Calculated properties

orthorhombic MgZn2S3 (Cmc21); r2SCAN+rVV10; total magnetic moment per formula unit: 0.00 Bohr magnetons